Within DFT (r2SCAN), Ba16Cu15GaO24 (Cm) is found to have a unit-cell volume of 2369 Å³ and a number of atoms in the cell of 112.

Mn2Au10AlIn (I4/mmm) was studied in DFT (PBEsol), where its unit-cell volume equals 500.8 Å³ and its number of atoms in the cell equals 28.

trigonal AlNi₂Si₂ (P3̄m1, #164) was studied in hybrid DFT (HSE06), where its unit-cell volume (5 atoms) equals 62.41 Å³.

Within DFT (r2SCAN), cubic lead titanate is found to have a unit-cell volume (Z = 1) of 61.14 Å³.

Within DFT (PBE), orthorhombic CaFeOS (Cmc2₁, #36) is found to have a unit-cell volume (16 atoms) of 270.6 Å³ and a volume per atom of 16.91 Å³.

Within r²SCAN+D4, C2SbH7 (Pmn21) is found to have a unit-cell volume of 245.0 Å³, a number of atoms in the cell of 20 and a volume per atom of 12.25 Å³.

cubic Ge₇Ru₃ (Im3̄m, #229) was studied in DFT (r2SCAN), where its unit-cell volume (Z = 4) equals 653.6 Å³.

Within DFT (PBEsol), CuAu-I ordered As₂GaIn (P4̄m2, #115) is found to have a unit-cell volume of 101.6 Å³ and a number of formula units Z of 1.

Within r²SCAN+U, orthorhombic Cu₃O₆V (Cmc2₁, #36) is found to have a unit-cell volume (Z = 4) of 501.6 Å³.

Within BEEF-vdW, trigonal N₄TiV₂Zr (P3m1, #156) is found to have a unit-cell volume of 93.46 Å³ and a number of atoms in the cell of 8.

face-centered cubic palladium was studied in rev-vdW-DF2, where its unit-cell volume (4 atoms) equals 59.96 Å³.

LaCo4Al (Cmmm) was studied in DFT (r2SCAN), where its unit-cell volume (12 atoms) equals 186.1 Å³.

hexagonal Co₂Hg₉K (P6/mmm, #191) was studied in DFT (PBEsol) (remark: doubtful: it relaxed to a cell whose proportions differ from the given one's by over 8%), where its unit-cell volume equals 245.1 Å³ and its number of atoms in the cell equals 12.

monoclinic BiO₄Pt (P2/c, #13) was studied in r²SCAN+rVV10, where its unit-cell volume equals 151.4 Å³, its number of formula units Z equals 2 and its volume per atom equals 12.62 Å³.

Within r²SCAN+rVV10, antiperovskite FLi₃Se is found to have a unit-cell volume of 61.45 Å³ and a number of atoms in the cell of 5.

Ga3Al2Ge3Te4 (Pmn21) was studied in r²SCAN+rVV10, where its unit-cell volume equals 664.6 Å³, its number of atoms in the cell equals 24 and its volume per atom equals 27.69 Å³.

Within DFT (r2SCAN), triclinic AgAs₂AuCuKNa₂ (P1̄, #2) is found to have a unit-cell volume of 181.5 Å³, a number of atoms in the cell of 8 and a volume per atom of 22.69 Å³.

Within DFT (r2SCAN), trigonal Cu₂GaInO₄ (P3̄m1, #164) is found to have a unit-cell volume of 98.80 Å³ and a number of formula units Z of 1.

Within PET-OMAD-S (machine-learned potential), IrGe (Pnma) is found to have a unit-cell volume (8 atoms) of 123.0 Å³.

L12 Pd3Au (Pm-3m) was studied in RPBE, where its unit-cell volume (Z = 1) equals 65.89 Å³.

Within DFT (r2SCAN), hexagonal vanadium monosulfide (P6₃/mmc, #194) is found to have a unit-cell volume (4 atoms) of 62.68 Å³.

Within DFT (r2SCAN), HfTaAg (P4/nmm) is found to have a unit-cell volume of 112.9 Å³, a number of atoms in the cell of 6 and a volume per atom of 18.82 Å³.

trigonal GaLa₃Pb₂ (P3̄m1, #164) was studied in PET-MAD-S 1.6 (machine-learned potential), where its unit-cell volume (Z = 1) equals 185.9 Å³.

monoclinic H₄NaO₅P (P2₁/m, #11) was studied in SevenNet-0+D3(BJ) (machine-learned potential), where its unit-cell volume equals 210.1 Å³ and its number of atoms in the cell equals 22.